crystal, space group, theory, volume [Å³ per atom]
tetragonal Ca2RuZnN, "P4/mmm, no. 123", r2SCAN meta-GGA, 18.7